PET-OMat-S (machine-learned potential) gives Sb substituting for Pb (site 1 of 6) in Pb6SSe2Te3 (P3m1) (1 in 18) a substitutional energy of 0.95 eV.
HSE gives AcRhF7 (P21, monoclinic) a computed E_gap of 2.34 eV.
r2SCAN+rVV10 predicts that BaRhPtBi2 (P21/m) has an enthalpy of formation of -0.61 eV/atom.
r2SCAN+rVV10 predicts that a bilayer of LuOI has an energy per unit area required to separate the layers of 0.268 J/m2, a shear stiffness of 14.2 GPa/nm and a vertical distance between the layers' facing surface atoms of 3.288 Å.
r²SCAN gives ZnGa2Al (P4/mmm, tetragonal) a colour parameter L* of 97, a redness (a*) of -1, a CIELAB yellow-blue coordinate b* of 0.00 and a CIE 1976 a,b chroma of 1.
r²SCAN gives LiNbO3-type LiReO3 a mean atomic volume of 10.0 Å³ per atom.
PET-OMAD-S (machine-learned potential) predicts that BeZn4Te5 (R3m, rhombohedral) has a G_VRH of 24.60 GPa, a Hill-averaged Young's modulus of 63.47 GPa, an elastic tensor component C11 of 87.79 GPa, an elastic tensor component C12 of 33.20 GPa, an elastic tensor component C13 of 28.69 GPa and an elastic tensor component C33 of 97.27 GPa.
HSE predicts that CePa2Pu3P6 (C2/m, monoclinic) has a computed E_gap of 0.00 eV.